Simulation summary

crystal  symmetry  theory  real permittivity ε′ at 633 nm  imaginary dielectric function ε2(633 nm)
YZr2Ru3  P4/mmm, No. 123  r²SCAN  0.44  20
NbNi4Zn3  R-3m, No. 166  r²SCAN  6.6  36